Calculations on Mg₃BN₃ in No. 123 with optB88-vdW yield a theoretical VBM–CBM gap of 0.20 eV.
Calculations on ordered CdTe₀.₅Se₀.₅ in No. 115 (300 K) with r²SCAN+rVV10 yield a heat-carrier mean free path (median) of 81 nm, a median velocity of the phonons responsible for heat conduction of 1.6 km/s and a median lifetime of heat-carrying phonons of 46 ps.
Calculations on a Hf₂S(0001) (P6₃/mmc)/CuPN₂(100) (I4̄2d) stack with r²SCAN+rVV10 with HSE06 band edges (remark: this method failed a lab check: a barrier's change between two metals on one substrate) yield an n-type Schottky barrier height of 1.59 eV and a p-type Schottky barrier height of 1.70 eV.
With r²SCAN, we obtain for MoNa₄Se₅ in No. 198 (spin polarisation off) an atomic volume of 26.7 Å^3/atom.
Calculations on BiSn₃Mg₄Ba₂ in No. 115 with r²SCAN yield a principal EFG component Vzz at the Ba site of 3.70 ×10²¹ V/m², an EFG asymmetry (Ba) of 0.52, a magnitude of the Ba quadrupole coupling constant of 21.1 MHz, a highest-frequency Ba NQR line of 11.0 MHz, a principal EFG component Vzz at the Bi site of -53.3 ×10²¹ V/m² and an EFG asymmetry (Bi) of 0.00.
With r²SCAN, we obtain for Sr8Hg7BeS16 in P-1 a density of 4.45 g/cm^3, an energy above the convex hull of competing phases of 93 meV per atom and a cohesive energy of 3.48 eV per atom.
With HSE06, we obtain for Li incorporated on the Zn sublattice in ordered Cd₀.₂Zn₀.₈Se in No. 160 (Wyckoff position 3a (0, 0, 0.4)) an acceptor ionization energy (0/-) of 0.12 eV and a (0/-) thermodynamic transition level below the conduction band edge of 1.79 eV.
Calculations on Ti6Fe5Ru in Immm with r²SCAN yield a G of 116 GPa, a tensile modulus of 293 GPa, a Poisson's ratio of 0.27, a density of 7.11 g/cm^3, a K of 209 GPa and an elastic anisotropy index Aᵁ of 0.39.